DFT results

Co4NiPt5 in No. 123
functional: r2SCAN
cell volume V: 133.0 Å³
number of formula units Z: 1
volume per atom: 13.30 Å³

Ru2CuAl in P4/mmm
functional: r2SCAN
cell volume V: 51.62 Å³
number of formula units Z: 1

Y2Pd3ZnSi4 in No. 115
functional: HISS
cell volume V: 169.0 Å³
number of formula units Z: 1

Pt2In3Ga in No. 224
functional: PET-MAD-S 1.6 (machine-learned potential)
cell volume V: 250.6 Å³
number of formula units Z: 2

Cu3MoAs2 in No. 115
functional: r2SCAN
cell volume V: 87.87 Å³
number of formula units Z: 1

half-Heusler LiMgSb in F-43m
functional: r2SCAN
cell volume V (12 atoms): 291.8 Å³

HfCoSi in Pnma
functional: PET-OMat-S (machine-learned potential)
cell volume V: 173.5 Å³
number of atoms in the cell: 12

TiCo2In in Fm-3m
functional: MS2
cell volume V: 219.1 Å³
number of formula units Z: 4

Al2AsSb in R3m
functional: PBEsol
cell volume V (hexagonal axes, 24 atoms): 622.2 Å³
volume per atom: 25.93 Å³

LuScO4 in No. 8
functional: r2SCAN
cell volume V (Z = 2): 137.1 Å³

Cs3KAu2P2 in Pm
functional: r2SCAN+D3(BJ)-ATM
cell volume V (8 atoms): 262.8 Å³

MoP in P-6m2
functional: MS2
cell volume V: 28.75 Å³
number of formula units Z: 1

Mg6SSe5 in No. 12
functional: HSE06
cell volume V (24 atoms): 478.0 Å³

xenotime-type HoAsO4
functional: r2SCAN
cell volume V: 309.8 Å³
number of formula units Z: 4
volume per atom: 12.91 Å³

TbBe3P3 in No. 148
functional: r2SCAN
cell volume V (hexagonal axes, 42 atoms): 686.7 Å³

NiMnF6 in No. 148
functional: r2SCAN+U+rVV10
cell volume V (hexagonal axes): 265.7 Å³
number of atoms in the cell: 24

Ca3CuAg2 in No. 123
functional: HSE06
cell volume V (6 atoms): 153.0 Å³
volume per atom: 25.51 Å³

ZrOs3B2 in No. 191
functional: MS-B86bl
cell volume V (6 atoms): 76.88 Å³
volume per atom: 12.81 Å³

TiNiBe4 in No. 187
functional: r2SCAN
cell volume V (Z = 1): 59.40 Å³

Ca2BeF6 in No. 71
functional: SevenNet-0 (machine-learned potential)
cell volume V: 221.5 Å³
number of atoms in the cell: 18

CaLa3Mg5 in P-6m2
functional: r2SCAN
cell volume V (Z = 5): 1357 Å³

MnPtNi2 in P4/mmm
functional: r2SCAN
cell volume V (4 atoms): 50.20 Å³
volume per atom: 12.55 Å³

ZrWAlC in No. 164
functional: MACE-MPA-0 (machine-learned potential)
cell volume V: 120.5 Å³
number of atoms in the cell: 8

CsTaP2O8 in C2/m
functional: HSE06
cell volume V (Z = 2): 416.9 Å³

LaNiO6Cl in No. 149
functional: HISS
remark: not the ground state
cell volume V: 104.6 Å³
number of formula units Z: 1

SiSn in No. 216
functional: HSE06
cell volume V (8 atoms): 216.5 Å³

Rb3KSe2 in No. 115
functional: SCAN
cell volume V: 250.6 Å³
number of atoms in the cell: 6

Ag2ClBr in I-42d
functional: PET-OMAD-S (machine-learned potential)
cell volume V: 434.8 Å³
number of atoms in the cell: 16
volume per atom: 27.17 Å³

Fe11O12 in P-1
functional: r2SCAN+U
cell volume V (23 atoms): 237.6 Å³

Sn2ZrTiS4Se4 in No. 2
functional: r2SCAN+D3(BJ)
cell volume V (12 atoms): 284.5 Å³

CoAgNi in No. 156
functional: PBEsol
remark: doubtful
cell volume V (3 atoms): 38.05 Å³

Ba4TeSeH4 in No. 65
functional: PBEsol
cell volume V: 493.3 Å³
number of formula units Z: 2
volume per atom: 24.66 Å³